crystal & symmetry & theory & result \\
\hline
orthorhombic La4N2Te3 & Pnma & r2SCAN+rVV10 & unit-cell volume (36 atoms) 1028 Å³ \\
rhombohedral In3Al2P2As3 & R3m & GFN1-xTB (tight binding) & cell volume V (hexagonal axes) 734.8 Å³; number of formula units Z 3 \\
monoclinic SnO2 & P21/c & PET-OMat-S+D3(BJ) (machine-learned potential) & cell volume V 289.0 Å³; number of atoms in the cell 24 \\
K2Cu2Te5 & Cmcm & r2SCAN meta-GGA & cell volume V (36 atoms) 1077 Å³ \\
tetragonal BAlP2 & P-4m2 & GGA-PBEsol & unit cell volume (8 atoms) 125.2 Å³; volume per atom 15.65 Å³ \\
CdSn5O6 & Pm & PBE+D3(BJ) & cell volume V (12 atoms) 205.7 Å³; volume per atom 17.14 Å³ \\
trigonal ZrTiSnS6 & P3m1 & r2SCAN+rVV10 & unit cell volume (9 atoms) 195.6 Å³; volume per atom 21.73 Å³ \\
monoclinic MoCo2PtSi5 & Cm & r2SCAN meta-GGA & unit cell volume 253.6 Å³; number of formula units Z 2 \\
La3Pt2NiSn3 & P-62m & r2SCAN+rVV10 & cell volume (9 atoms) 207.5 Å³; volume per atom 23.05 Å³ \\
cubic VMoTc2 & Fm-3m & r2SCAN meta-GGA & unit cell volume (16 atoms) 229.6 Å³ \\
tetragonal Sr2AsH & P4/mmm & GGA-PBE & cell volume 106.9 Å³; number of atoms in the cell 4 \\
tetragonal Tm2CdGe2 & P4/mbm & r2SCAN meta-GGA & conventional cell volume (Z = 2) 213.4 Å³; volume per atom 21.34 Å³ \\